Simulation summary

monoclinic Ba(BF$_{4}$)$_{2}$ (barium tetrafluoroborate) (C2/m), hole carriers
functional: r2SCAN+SOC
remark: The holes are so heavy that they may hop rather than move in bands, which the calculation assumes
thermoelectric power at 300 K and a carrier density of 1e+18 cm⁻³: 800 uV/K
thermoelectric power at 300 K and a carrier density of 1e+19 cm⁻³: 601 uV/K
thermoelectric power at 300 K and a carrier density of 1e+20 cm⁻³: 403 uV/K
thermoelectric power at 300 K and a carrier density of 1e+21 cm⁻³: 205 uV/K

hexagonal TmAgSi (P$\bar{6}$2m), hole carriers
functional: r2SCAN+SOC
remark: The undoped crystal's own electrons and holes change the coefficient by 10 μV/K or more up to 10²¹ per cm³ at 300 K, up to 10²¹ at 600 K and up to 10²¹ at 900 K, and the second set's often at heavier doping and lower temperature too. Those values, of which some even have their sign reversed, hang on the overlap, and on giving electrons and holes the same relaxation time. r2SCAN can close a real gap. In the DFT code and without spin-orbit coupling, HSE06 gives these bands no gap
thermoelectric power at 300 K and a carrier density of 1e+18 cm⁻³: -15 uV/K
thermoelectric power at 300 K and a carrier density of 1e+19 cm⁻³: -15 uV/K
thermoelectric power at 300 K and a carrier density of 1e+20 cm⁻³: -13 uV/K
thermoelectric power at 300 K and a carrier density of 1e+21 cm⁻³: 30 uV/K

tetragonal HgBeS$_{2}$ (I$\bar{4}$2d), hole carriers
functional: r2SCAN+SOC
thermoelectric power at 300 K and a carrier density of 1e+18 cm⁻³: 533 uV/K
thermoelectric power at 300 K and a carrier density of 1e+19 cm⁻³: 342 uV/K
thermoelectric power at 300 K and a carrier density of 1e+20 cm⁻³: 184 uV/K
thermoelectric power at 300 K and a carrier density of 1e+21 cm⁻³: 83 uV/K

orthorhombic ordered GeTe$_{0.25}$Se$_{0.75}$ (Pmn2$_{1}$), hole carriers
functional: r2SCAN+SOC
remark: The undoped crystal's own electrons and holes change the coefficient by 10 μV/K or more up to 10¹⁸ per cm³ at 600 K and up to 10¹⁹ at 900 K, and the second set's often at heavier doping and lower temperature too. Those values hang on the gap, and on giving electrons and holes the same relaxation time. r2SCAN usually makes a gap too narrow. HSE06 gives these bands a gap of 0.81 eV
thermoelectric power at 300 K and a carrier density of 1e+18 cm⁻³: 471 uV/K
thermoelectric power at 300 K and a carrier density of 1e+19 cm⁻³: 282 uV/K
thermoelectric power at 300 K and a carrier density of 1e+20 cm⁻³: 134 uV/K
thermoelectric power at 300 K and a carrier density of 1e+21 cm⁻³: 56 uV/K

trigonal Cs$_{3}$As$_{5}$O$_{9}$ (P31m), free carriers (electrons)
functional: r2SCAN+SOC
thermoelectric power at 300 K and a carrier density of 1e+18 cm⁻³: -446 uV/K
thermoelectric power at 300 K and a carrier density of 1e+19 cm⁻³: -252 uV/K
thermoelectric power at 300 K and a carrier density of 1e+20 cm⁻³: -93 uV/K
thermoelectric power at 300 K and a carrier density of 1e+21 cm⁻³: -34 uV/K

orthorhombic Cs$_{2}$CO$_{3}$ (cesium carbonate) (Pnma), free carriers (electrons)
functional: r2SCAN+SOC
thermoelectric power at 300 K and a carrier density of 1e+18 cm⁻³: -423 uV/K
thermoelectric power at 300 K and a carrier density of 1e+19 cm⁻³: -231 uV/K
thermoelectric power at 300 K and a carrier density of 1e+20 cm⁻³: -79 uV/K

monoclinic KZn(BH4)Cl2 (No. 11), hole carriers
functional: r2SCAN+SOC
remark: The holes are so heavy that they may hop rather than move in bands, which the calculation assumes
thermoelectric power at 300 K and a carrier density of 1e+18 cm⁻³: 725 uV/K
thermoelectric power at 300 K and a carrier density of 1e+19 cm⁻³: 527 uV/K
thermoelectric power at 300 K and a carrier density of 1e+20 cm⁻³: 328 uV/K
thermoelectric power at 300 K and a carrier density of 1e+21 cm⁻³: 120 uV/K

orthorhombic BaGeN$_{2}$ (Cmce), hole carriers
functional: HSE06+SOC
thermoelectric power at 300 K and a carrier density of 1e+18 cm⁻³: 578 uV/K
thermoelectric power at 300 K and a carrier density of 1e+19 cm⁻³: 381 uV/K
thermoelectric power at 300 K and a carrier density of 1e+20 cm⁻³: 195 uV/K
thermoelectric power at 300 K and a carrier density of 1e+21 cm⁻³: 69 uV/K

triclinic CsBi$_{2}$Br$_{7}$ (P$\bar{1}$), free carriers (electrons)
functional: r2SCAN+SOC
thermoelectric power at 300 K and a carrier density of 1e+18 cm⁻³: -690 uV/K
thermoelectric power at 300 K and a carrier density of 1e+19 cm⁻³: -492 uV/K
thermoelectric power at 300 K and a carrier density of 1e+20 cm⁻³: -292 uV/K
thermoelectric power at 300 K and a carrier density of 1e+21 cm⁻³: -77 uV/K

orthorhombic AsPO$_{5}$ (P2$_{1}$2$_{1}$2$_{1}$), free carriers (electrons)
functional: r2SCAN+SOC
thermoelectric power at 300 K and a carrier density of 1e+18 cm⁻³: -410 uV/K
thermoelectric power at 300 K and a carrier density of 1e+19 cm⁻³: -218 uV/K
thermoelectric power at 300 K and a carrier density of 1e+20 cm⁻³: -71 uV/K

monoclinic Zn$_{3}$(BO$_{3}$)(PO$_{4}$) (zinc borate phosphate) (Cm), hole carriers
functional: r2SCAN+SOC
thermoelectric power at 300 K and a carrier density of 1e+18 cm⁻³: 687 uV/K
thermoelectric power at 300 K and a carrier density of 1e+19 cm⁻³: 489 uV/K
thermoelectric power at 300 K and a carrier density of 1e+20 cm⁻³: 294 uV/K
thermoelectric power at 300 K and a carrier density of 1e+21 cm⁻³: 112 uV/K

trigonal Rb$_{2}$Al$_{2}$Sb$_{2}$O$_{7}$ (P$\bar{3}$m1), free carriers (electrons)
functional: HSE06+SOC
thermoelectric power at 300 K and a carrier density of 1e+18 cm⁻³: -516 uV/K
thermoelectric power at 300 K and a carrier density of 1e+19 cm⁻³: -319 uV/K
thermoelectric power at 300 K and a carrier density of 1e+20 cm⁻³: -141 uV/K
thermoelectric power at 300 K and a carrier density of 1e+21 cm⁻³: -42 uV/K

Sb2Te3 (C2/m), electrons
functional: r2SCAN+SOC
remark: The undoped crystal's own electrons and holes change the coefficient by 10 μV/K or more up to 10¹⁹ per cm³ at 600 K and up to 10²⁰ at 900 K, and the second set's often at heavier doping and lower temperature too. Those values hang on the gap, and on giving electrons and holes the same relaxation time. r2SCAN usually makes a gap too narrow. HSE06 gives these bands a gap of 0.38 eV
thermoelectric power at 300 K and a carrier density of 1e+18 cm⁻³: -388 uV/K
thermoelectric power at 300 K and a carrier density of 1e+19 cm⁻³: -216 uV/K
thermoelectric power at 300 K and a carrier density of 1e+20 cm⁻³: -76 uV/K
thermoelectric power at 300 K and a carrier density of 1e+21 cm⁻³: -25 uV/K

monoclinic ordered PbZr$_{0.75}$Ti$_{0.25}$O$_{3}$ (Pm), hole carriers
functional: HSE06+SOC
thermoelectric power at 300 K and a carrier density of 1e+18 cm⁻³: 534 uV/K
thermoelectric power at 300 K and a carrier density of 1e+19 cm⁻³: 337 uV/K
thermoelectric power at 300 K and a carrier density of 1e+20 cm⁻³: 152 uV/K
thermoelectric power at 300 K and a carrier density of 1e+21 cm⁻³: 49 uV/K

orthorhombic BaCuScTe$_{3}$ (Cmcm), hole carriers
functional: HSE06+SOC
thermoelectric power at 300 K and a carrier density of 1e+18 cm⁻³: 342 uV/K
thermoelectric power at 300 K and a carrier density of 1e+19 cm⁻³: 162 uV/K
thermoelectric power at 300 K and a carrier density of 1e+20 cm⁻³: 64 uV/K

monoclinic ordered CaHf$_{0.5}$Zr$_{0.5}$O$_{3}$ (P2$_{1}$/c), free carriers (electrons)
functional: HSE06+SOC
thermoelectric power at 300 K and a carrier density of 1e+18 cm⁻³: -482 uV/K
thermoelectric power at 300 K and a carrier density of 1e+19 cm⁻³: -288 uV/K
thermoelectric power at 300 K and a carrier density of 1e+20 cm⁻³: -130 uV/K
thermoelectric power at 300 K and a carrier density of 1e+21 cm⁻³: -72 uV/K